{"formula": "rutile RuO2(100)/rhombohedral MoS2(0001)", "xc": "r2SCAN+rVV10", "remark": "this method failed a lab check: work of separation", "work of separation (WoS) [J/m2]": 0.304}
{"formula": "bcc W(100)/cubic RhSi(100), coincidence cell 4", "xc": "r2SCAN+rVV10", "work of separation (WoS) [J/m2]": 4.81, "shortest nearest-neighbor distance across the interface [angstrom]": 2.53}
{"formula": "bcc W(110)/orthorhombic SrCO3(001)", "xc": "r2SCAN+rVV10", "remark": "this method failed a lab check: work of separation", "work of separation (WoS) [J/m2]": 0.551}
{"formula": "rhombohedral PtTe(0001)/CsCl-type NdHg(111)", "xc": "r2SCAN+rVV10", "work of separation (WoS) [J/m2]": 1.71, "shortest nearest-neighbor distance across the interface [angstrom]": 2.91, "contact potential across the interface [eV]": 2.18}
{"formula": "film of Nb(110) on lithium niobate-type LiTaO3(10−10)", "xc": "r2SCAN+rVV10", "remark": "this method failed a lab check: a work of adhesion's change between two substrates", "interfacial cleavage energy [J/m2]": 2.07, "Wad (capped at 2γ_metal) [J/m2]": 2.07, "contact angle [deg]": 99.5}
{"formula": "rock-salt TmN(100)/tetragonal HgCdTe2(001) [zincblende (100)]", "xc": "r2SCAN+rVV10", "work of separation (WoS) [J/m2]": 0.70, "shortest nearest-neighbor distance across the interface [angstrom]": 2.39, "interface dipole potential [eV]": -1.05}
{"formula": "rhombohedral Ni3Se2(10-11)/orthorhombic MoO3(100)", "xc": "r2SCAN+rVV10", "remark": "this method failed a lab check: work of separation", "work of separation (WoS) [J/m2]": 0.576}
{"formula": "hexagonal GaN(11-20)/tetragonal AgAuF4(100)", "xc": "r2SCAN+rVV10", "work of separation (WoS) [J/m2]": 2.24, "shortest nearest-neighbor distance across the interface [angstrom]": 1.82, "interface dipole potential [eV]": -1.62}
{"formula": "chalcopyrite MgGeP2(001)/hexagonal MoSe2(0001)", "xc": "r2SCAN+rVV10", "work of separation (WoS) [J/m2]": 0.327, "shortest nearest-neighbor distance across the interface [angstrom]": 2.97, "interface dipole potential [eV]": 0.0120}
{"formula": "chalcopyrite CuInTe2(110)/cubic GaSb(110)", "xc": "r2SCAN+rVV10", "interfacial separation energy per unit area [J/m2]": 1.12, "distance between the closest film and substrate atoms [angstrom]": 2.51, "interface dipole energy [eV]": 0.02}
{"formula": "film of CuPd(110) on ζ-Fe2N-type W2C(101)", "xc": "r2SCAN+rVV10", "interfacial cleavage energy [J/m2]": 3.67, "Wad (capped at 2γ_metal) [J/m2]": 3.67, "contact angle [deg]": 28, "interface distance d_int [angstrom]": 1.80}
{"formula": "film of Re(0001) on In2O3(0001) (corundum type)", "xc": "r2SCAN+rVV10", "remark": "this method failed a lab check: a work of adhesion's change between two substrates", "interfacial cleavage energy [J/m2]": 1.87, "Wad (capped at 2γ_metal) [J/m2]": 1.87, "contact angle [deg]": 115}
{"formula": "Pm-3m TiIr3(100) on Fm-3m LaBi(100)", "xc": "r2SCAN+rVV10", "work of separation (WoS) [J/m2]": 2.62, "shortest nearest-neighbor distance across the interface [angstrom]": 2.80, "contact potential across the interface [eV]": 1.49}
{"formula": "orthorhombic SrCaSn(101)/orthorhombic ZnGeN2(100)", "xc": "r2SCAN+rVV10", "work of separation (WoS) [J/m2]": 2.06, "shortest nearest-neighbor distance across the interface [angstrom]": 2.27, "interface dipole potential [eV]": -2.03}
{"formula": "Fm-3m CoSi2(110) on F-43m BN(100), fit 2", "xc": "r2SCAN+rVV10", "remark": "this method failed a lab check: work of separation", "work of separation (WoS) [J/m2]": 3.33}
{"formula": "cubic GaAs(110)/rhombohedral CuGaO2(01-12)", "xc": "r2SCAN+rVV10", "work of separation (WoS) [J/m2]": 0.553, "shortest nearest-neighbor distance across the interface [angstrom]": 2.05, "interface dipole potential [eV]": 0.172}
{"formula": "orthorhombic SrSi6N8(010)/rhombohedral KHoS2(0001)", "xc": "r2SCAN+rVV10", "work of separation (WoS) [J/m2]": 0.213, "shortest nearest-neighbor distance across the interface [angstrom]": 2.96, "interface dipole potential [eV]": 1.75}
{"formula": "Fm-3m NaF(100) on R-3m RbNdO2(0001)", "xc": "r2SCAN+rVV10", "work of separation (WoS) [J/m2]": 0.142, "shortest nearest-neighbor distance across the interface [angstrom]": 3.07, "interface dipole potential [eV]": -0.0168}
{"formula": "cubic GaP(100)/γ-Bi2MoO6(100)", "xc": "r2SCAN+rVV10", "work of separation (WoS) [J/m2]": 1.06, "shortest nearest-neighbor distance across the interface [angstrom]": 1.88, "interface dipole potential [eV]": -0.154}
{"formula": "F-43m CdS(100) on Fm-3m MgSe(100)", "xc": "r2SCAN+rVV10", "work of separation (WoS) [J/m2]": 0.41, "shortest nearest-neighbor distance across the interface [angstrom]": 2.72, "interface dipole potential [eV]": 0.38}
{"formula": "cubic CdSe(110)/antifluorite K2S(111), coincidence cell 4", "xc": "r2SCAN+rVV10", "work of separation (WoS) [J/m2]": 0.332, "shortest nearest-neighbor distance across the interface [angstrom]": 2.54, "interface dipole potential [eV]": 2.13}
{"formula": "bcc Na(110)/bcc Ta(110), coincidence cell 2", "xc": "r2SCAN+rVV10", "work of separation (WoS) [J/m2]": 1.44, "shortest nearest-neighbor distance across the interface [angstrom]": 3.14, "contact potential across the interface [eV]": -2.08}
{"formula": "AuCu3-type TmIn3(100)/rock-salt NdS(100)", "xc": "r2SCAN+rVV10", "work of separation (WoS) [J/m2]": 1.16, "shortest nearest-neighbor distance across the interface [angstrom]": 3.25, "contact potential across the interface [eV]": 2.00}
{"formula": "bcc Cs(110)/cubic AlP(110)", "xc": "r2SCAN+rVV10", "remark": "this method failed a lab check: work of separation", "work of separation (WoS) [J/m2]": 0.713}
{"formula": "Fm-3m Au(111) on R-3c NdAlO3(11-20)", "xc": "r2SCAN+rVV10", "remark": "this method failed a lab check: work of separation", "work of separation (WoS) [J/m2]": 0.825}
{"formula": "tetragonal InGaSb2(112) [zincblende (110)]/rhombohedral Tl2O(0001)", "xc": "r2SCAN+rVV10", "work of separation (WoS) [J/m2]": 0.26, "shortest nearest-neighbor distance across the interface [angstrom]": 3.65, "interface dipole potential [eV]": 0.09}
{"formula": "Ag(111) on B-ended AlB2(10−14) (aluminium diboride structure)", "xc": "r2SCAN+rVV10", "interfacial cleavage energy [J/m2]": 1.97, "Wad (capped at 2γ_metal) [J/m2]": 1.97, "contact angle [deg]": 54, "interface distance d_int [angstrom]": 1.78}
{"formula": "I41/amd YSi2(001) on Pnma SrHfO3(010)", "xc": "r2SCAN+rVV10", "remark": "this method failed a lab check: work of separation", "work of separation (WoS) [J/m2]": 1.28}
{"formula": "Fm-3m LaP(100) on P42/mnm SnO2(100)", "xc": "r2SCAN+rVV10", "work of separation (WoS) [J/m2]": 0.937, "shortest nearest-neighbor distance across the interface [angstrom]": 2.38, "interface dipole potential [eV]": -1.83}
{"formula": "α-BaCu2S2(001)/tetragonal InGaAs2(100) [zincblende (110)]", "xc": "r2SCAN+rVV10", "work of separation (WoS) [J/m2]": 0.966, "shortest nearest-neighbor distance across the interface [angstrom]": 2.32, "interface dipole potential [eV]": 0.0864}
{"formula": "tetragonal Cu2S(100)/cubic Rb3AuO(110)", "xc": "r2SCAN+rVV10", "work of separation (WoS) [J/m2]": 1.04, "shortest nearest-neighbor distance across the interface [angstrom]": 1.86, "interface dipole potential [eV]": 3.42}
{"formula": "film of K(110) on Sr-ended orthorhombic perovskite-type SrZrO3(101)", "xc": "r2SCAN+rVV10", "remark": "this method failed a lab check: a work of adhesion's change between two substrates", "interfacial cleavage energy [J/m2]": 0.38, "Wad (capped at 2γ_metal) [J/m2]": 0.26, "contact angle [deg]": 0}